First-principles data

Formula & Space group & Case & Theory & Remark & Result \\
\hline
BaNi2SnSb & P4/nmm & (100) surface plane, thickness t = 6.8 Å & r2SCAN+rVV10 & - & surface energy σ 1.0 J/m2 \\
chalcopyrite ZnSnP2 & I-42d & P vacancy & r2SCAN with HSE06 band edges & - & emission FWHM at 300 K for hole capture in charge state -1 0.24 eV \\
F-43m GaP(110) on Pna21 MgGeN2(010) & - & - & r2SCAN+rVV10 & - & ideal work of separation (W_sep) 1.54 J/m2; smallest cross-interface atomic separation 1.73 Å; interface dipole potential step ΔV 0.81 eV \\
RbCa(NH2)3 & C2/c & - & DFT-r2SCAN & has imaginary modes; without LO-TO splitting & top zone-centre optical mode 3494 cm-1 \\